formula, symmetry, case, functional, remark, defect formation energy at mid-gap [eV]
SnMgAsP, I2₁2₁2₁, "C substitutional on As, in the growth that favours it most", r²SCAN+rVV10 with HSE06 band edges, -, 2.76
MgGeSb2, I-42d, "C on Sb's site, in the growth that favours it most", r²SCAN+rVV10 with HSE06 band edges, -, 2.29
Ag2W2O7, P-1, "Cd on Ag's site, site 2i at 0.22 0.21 0.25, in equilibrium with the phases into which the crystal would decompose", r²SCAN with HSE06 band edges, -, 1.03
CdZnSe2, R3m, "Zn on Cd's site, in the growth that favours it most", r²SCAN+rVV10 with HSE06 band edges, "Its formation energy is below zero at every Fermi level, so either the crystal takes up this defect in bulk, or a competing phase that would limit it isn't listed", -0.11
Ba2InNbO6, Fm-3m, "N on O's site, in the growth that favours it most", r²SCAN with HSE06 band edges, further charges may be stable, 2.00
Mg3CdTe4, P-4m2, "Te on Cd's site, in the growth that favours it most", r²SCAN+rVV10 with HSE06 band edges, -, 1.52
2-MnP₄, -, "P vacancy, site 2i at 0.3 0.65 0.42, in the growth that favours it most", r²SCAN with HSE06 band edges, further charges may be stable, 2.39
GaAuS₂, Cc, "F substitutional on S, site 4a at 0.17 0.38 0.18, in the growth that favours it most", r²SCAN with HSE06 band edges, further charges may be stable, 1.84
AgSrAsO₄, Cmcm, "O vacancy, site 8f at 0 0.25 0.56, in equilibrium with the phases into which the crystal would decompose", r²SCAN with HSE06 band edges, -, 1.76
SrCu2GeSe4, Ama2, "Co on Cu's site, in the growth that favours it most", r²SCAN with HSE06 band edges, further charges may be stable, 0.78
Cs2O2, Immm, "N on O's site, in the growth that favours it most", r²SCAN+rVV10 with HSE06 band edges, -, 1.33
high-pressure clinoenstatite (MgSiO₃), C2/c, "Al substitutional on Si, in the growth that favours it most", r²SCAN with HSE06 band edges, -, 0.14
Ba₈Al₁₀O₄₁B₁₂, P1̄, "B-on-Al antisite, site 2i at 0.05 0.16 0.01, in the growth that favours it most", r²SCAN with HSE06 band edges, further charges may be stable, 0.62
ZnCd₂O₃, Imm2, "O vacancy, site 2b at 0 0.5 0.72, in the growth that favours it most", r²SCAN with HSE06 band edges, further charges may be stable, -0.63
wurtzite-stannite SnZnCu₂S₄, -, "Sn-on-Zn antisite, in the growth that favours it most", r²SCAN with HSE06 band edges, further charges may be stable, 1.19
ordered GaAs₀.₇₅P₀.₂₅, P4̄3m, "P self-interstitial, in the growth that favours it most", r²SCAN with HSE06 band edges, -, 3.44